Computed values

| Formula | Symmetry | Method | Result |
|---|---|---|---|
| Cs2ErInBr6 | C2/c | r2SCAN+rVV10 | cell volume (80 atoms) 2962 Å³ |
| CuZn2AlTe4 | I-42m | r2SCAN+rVV10 | cell volume (Z = 2) 442.7 Å³ |
| ScCoC2 | Amm2, orthorhombic | N12 | cell volume 80.41 Å³; number of formula units Z 2 |
| Ag2MoO4 | Pnnm | r2SCAN+rVV10 | cell volume 728.0 Å³; number of formula units Z 8; volume per atom 13.00 Å³ |
| SrCaTe2 | P4/mmm, tetragonal | PBEsol | cell volume 134.8 Å³; number of formula units Z 1 |
| Li2MnFeO4 | C2/c, monoclinic | PBE+U | cell volume 303.0 Å³; number of atoms in the cell 32 |
| KScO2 | R-3m, rhombohedral | LDA | cell volume (hexagonal axes) 155.1 Å³; number of formula units Z 3; volume per atom 12.93 Å³ |
| ThCl2F2 | R-3m, rhombohedral | r2SCAN+rVV10 | cell volume (hexagonal axes, 15 atoms) 372.1 Å³ |
| RbGeI3 | Pm-3m | RPBE | cell volume 231.5 Å³; number of formula units Z 1 |
| Fe2NiAl | P4/mmm | r2SCAN | cell volume 47.28 Å³; number of formula units Z 1; volume per atom 11.82 Å³ |
| HfGeO4 | I-4m2 | PET-OMAD-S (machine-learned potential) | cell volume (Z = 2) 146.8 Å³ |
| LiAlSiS4 | I-4 | r2SCANh | cell volume 297.2 Å³; number of formula units Z 2 |
| ScGa2BP4 | Pm, monoclinic | PBEsol | cell volume 152.8 Å³; number of formula units Z 1 |
| KBaI2Br | P4/mmm, tetragonal | PBEsol | cell volume (Z = 1) 273.2 Å³ |
| Sc2N | P63mc, hexagonal | PBEsol | cell volume (Z = 2) 93.91 Å³ |
| FeGeO3(OH) | Cc | r2SCAN | cell volume 244.7 Å³; number of formula units Z 4 |